Simulation summary

BiCuS3 [Pnma] by r²SCAN → Bi 6s orbital occupancy per atom 2.0, VBM-referenced center of mass of the occupied Bi 6s partial DOS -11.38 eV, Bi 6p orbital occupancy per atom 2.2, Cu 3d orbital occupancy per atom 9.7, VBM-referenced center of mass of the occupied Cu 3d partial DOS -2.47 eV, S 3p orbital occupancy per atom 4.6
tetragonal CaMoO$_{4}$(001) on a hexagonal CdSe(11$\bar{2}$0) substrate by r²SCAN+rVV10 → ideal work of separation 0.508 J/m^2, shortest distance across the interface 2.39 Å, interfacial dipole -0.390 eV
PdSBrCl [P$\bar{1}$] by HSE → calculated lowest direct bandgap 2.49 eV, calculated band-gap energy (incl. SOC) 2.33 eV
PtPd$_{2}$Rh [P4/mmm] by r²SCAN → T$_{MFA}$ 915 K, Curie-Weiss temperature θ$_{CW}$ 825 K, spin wave (SW) bandwidth W$_{SW}$ 947 meV